DFT results

DFT (r2SCAN) run on Sc5Ge3 (P63/mcm) finished: r2SCAN electron-phonon resistivity at 300 K in the lowest-resistivity direction = 85.27 μΩ-cm
DFT (r2SCAN) run on Zr6ON2 (#58) finished: r2SCAN electron-phonon resistivity at 300 K in the lowest-resistivity direction = 115.29 μΩ-cm
DFT (r2SCAN) run on Er3Tl4 intermetallic (#148) finished: r2SCAN electron-phonon resistivity at 300 K in the lowest-resistivity direction = 85.67 μΩ-cm, ρ_max/ρ_min over crystal directions in r2SCAN = 1.39, phonon-limited resistivity at 77 K from the Ziman formula (r2SCAN) = 24.76 μΩ-cm, r2SCAN phonon-limited TCR at 300 K = 0.338 % per K, Drude relaxation time at 300 K (r2SCAN) = 4.5 fs, plasma energy ħω_p (r2SCAN) = 3.22 eV